ZrIn2Ga [I4/mmm, No. 139]
functional: PET-MAD-S 1.6 (machine-learned potential)
frequency of the lowest Γ-point optical mode (negative values denote imaginary frequencies): 85.96 cm⁻¹

TiTaNbW [F-43m, No. 216]
functional: DFT-r2SCAN
elastic constant C11: 276 GPa
elastic constant C44: 44.4 GPa

CdAl2SeS3 [P1, No. 1], temperature: 300 K
functional: DFT-r2SCAN
upper cut-off frequency enclosing 50% of the integrated spectral thermal conductivity κ(ω) for 100 nm grains: 47 cm⁻¹
upper cut-off frequency enclosing 90% of the integrated spectral thermal conductivity κ(ω) for 100 nm grains: 138 cm⁻¹

Zn3In [Cmcm, No. 63]
functional: DFT-r2SCAN
plasma energy: 8.30 eV
rms Fermi velocity ⟨v_F²⟩^(1/2): 13.7 ×10⁵ m/s
resistivity–mean free path product (ρλ): 10.2 ×10⁻¹⁶ Ω m²
lowest plasma frequency ωp: 7.08 eV
maximum plasma frequency: 8.97 eV
resistivity–mean free path product along the best axis: 8.74 ×10⁻¹⁶ Ω m²

Ir2Bi5O12 [C2/m, No. 12]
functional: DFT (LDA)
density of states within about 0.4 eV of the Fermi energy: 0.324 states/eV per atom

Y8Ru3Au2 [Cmmm]
functional: DFT-r2SCAN
colour parameter L*: 77
redness (a*): -2
colour coordinate b*: 4
CIE 1976 a,b chroma: 4

La3Ni3Bi [P63/m, No. 176]
functional: DFT-r2SCAN
NN Ni–Ni separation: 2.43 Å
distance between the nearest lanthanum and nickel atoms: 2.82 Å
distance between the nearest lanthanum and bismuth atoms: 3.49 Å

α-Ti3AlC2(0001) on top of orthorhombic YAlO3(001), coincidence cell 2
functional: r2SCAN+rVV10
remark: this method failed a lab check: work of separation
work of interfacial separation: 2.70 J/m2